Simulation summary

1. PbO2 [C2/m]: PET-OMat-S (machine-learned potential) volume of the unit cell (18 atoms) 280.4 Å³
2. NaAlGe [P4/nmm]: rev-vdW-DF2 volume of the unit cell (6 atoms) 127.9 Å³
3. RuO4 [C2/c]: rev-vdW-DF2 volume of the unit cell (20 atoms) 306.0 Å³
4. PtCuAl3 [P3m1]: EAM (force field) (remark: doubtful: it relaxed to a cell whose proportions differ from the given one's by over 8%) volume of the unit cell (Z = 1) 78.94 Å³, volume per atom 15.79 Å³
5. CuSiAsS [R3m]: HSE06 volume of the unit cell (hexagonal axes) 231.4 Å³, number of formula units Z 3
6. ScIn2Te4 [Imma]: r2SCAN volume of the unit cell (Z = 4) 944.7 Å³
7. LiGaS2 [Pna2_1]: r²SCANh volume of the unit cell (16 atoms) 320.6 Å³
8. Al2FeCo3 [P-3m1]: EAM (force field) volume of the unit cell (Z = 1) 74.42 Å³, volume per atom 12.40 Å³
9. D023-ZrGa3: PBE volume of the unit cell (Z = 4) 279.8 Å³
10. Mg3Y3Ir2Au [P-62m]: r2SCAN volume of the unit cell 189.4 Å³, number of formula units Z 1, volume per atom 21.05 Å³
11. Zn2SiO4-I: BLYP volume of the unit cell (hexagonal axes) 1664 Å³, number of atoms in the cell 126
12. Nb3V3O8 [P2/m]: r²SCAN+U volume of the unit cell 313.3 Å³, number of atoms in the cell 28
13. HgW6O18 [P6]: HSE06 volume of the unit cell 344.2 Å³, number of atoms in the cell 25
14. Ir4ZnB3 [Pmmm]: r2SCAN volume of the unit cell (16 atoms) 183.8 Å³
15. Y2Bi3Te [P4/nmm]: r²SCAN+rVV10 volume of the unit cell 357.4 Å³, number of formula units Z 2, volume per atom 29.78 Å³
16. ordered SnTe0.5S1.5 [C2/m]: r²SCAN+rVV10 volume of the unit cell 616.8 Å³, number of atoms in the cell 24
17. NaSe [Cmce]: CHGNet 0.3.0+D3(BJ) (machine-learned potential) (remark: doubtful: it relaxed to a cell whose proportions differ from the given one's by over 8%) volume of the unit cell 356.2 Å³, number of atoms in the cell 16
18. Cs4Pd2Te3Se [Pm]: HSE06 volume of the unit cell 372.1 Å³, number of formula units Z 1
19. Sc2RuFeO6 [Pmm2]: PBEsol volume of the unit cell 121.1 Å³, number of atoms in the cell 10
20. CSi7 [P3m1]: GFN1-xTB (tight binding) volume of the unit cell (Z = 1) 154.4 Å³
21. Mn3Cu3BAs2 [P-62m]: r2SCAN volume of the unit cell (9 atoms) 119.8 Å³, volume per atom 13.31 Å³
22. C6H4INO [P2_1]: HSE06+D3 volume of the unit cell 354.0 Å³, number of atoms in the cell 26
23. Li3SbS3 [R-3]: PBE volume of the unit cell (hexagonal axes, 42 atoms) 875.0 Å³, volume per atom 20.83 Å³
24. Ni4AuSn [C2/m]: SevenNet-0 (machine-learned potential) volume of the unit cell (Z = 2) 163.9 Å³